RuO4 (space group C2/c, monoclinic) by PET-OMAD-S+D3(BJ) (machine-learned potential) => unit cell volume (20 atoms) 297.0 Å³
Sr2GaO3H (space group I4mm, tetragonal) by PBEsol => unit cell volume 188.2 Å³, number of formula units Z 2
ordered Li3Sr2Ta0.5Nb0.5N4 (space group C2, monoclinic) by PET-MAD-S 1.6 (machine-learned potential) => unit cell volume (40 atoms) 568.4 Å³, volume per atom 14.21 Å³
ScTeCl (space group Pmmn, orthorhombic) by r2SCAN+rVV10 => unit cell volume 172.0 Å³, number of atoms in the cell 6